DFT results

gahnite (ZnAl2O4); a learned potential, quasi-harmonic to first order, at constant pressure, without any electrons' part, on a structure that the potential relaxed and DFT didn't; constant-pressure heat capacity at room temperature from a machine-learning potential: 117.6 J/(mol K); vs experiment: heat capacity 124 J/(mol K) (spinel)
CaTa4O11 (No. 182); a learned potential, quasi-harmonic to first order, at constant pressure, on a structure that the potential relaxed and DFT didn't; constant-pressure heat capacity at room temperature from a machine-learning potential: 299 J/(mol K)
C40 NbSi2; a learned potential, quasi-harmonic to first order, at constant pressure, without any electrons' part, on a structure that the potential relaxed and DFT didn't; constant-pressure heat capacity at room temperature from a machine-learning potential: 65.4 J/(mol K); vs experiment: heat capacity 15.443 cal/(mol K) (298 K)
V4GaSnC2 (No. 187); a learned potential, quasi-harmonic to first order, at constant pressure, without any electrons' part, on a structure that the potential relaxed and DFT didn't; constant-pressure heat capacity at room temperature from a machine-learning potential: 160.8 J/(mol K)
VSi2 (No. 180); a learned potential, quasi-harmonic to first order, at constant pressure, on a structure that the potential relaxed and DFT didn't; constant-pressure heat capacity at room temperature from a machine-learning potential: 63.3 J/(mol K); vs experiment: heat capacity 63.45 J/(mol K) (298.15 K)
MoB3 (No. 166); a learned potential, quasi-harmonic to first order, at constant pressure, without any electrons' part, on a structure that the potential relaxed and DFT didn't; constant-pressure heat capacity at room temperature from a machine-learning potential: 58.8 J/(mol K)
CaFe2O4-type SrY2O4; a learned potential, quasi-harmonic to first order, at constant pressure, without any electrons' part, on a structure that the potential relaxed and DFT didn't; constant-pressure heat capacity at room temperature from a machine-learning potential: 147.0 J/(mol K)
HfZr3O (No. 1); a learned potential, quasi-harmonic to first order, at constant pressure, without any electrons' part, on a structure that the potential relaxed and DFT didn't; constant-pressure heat capacity at room temperature from a machine-learning potential: 114.0 J/(mol K)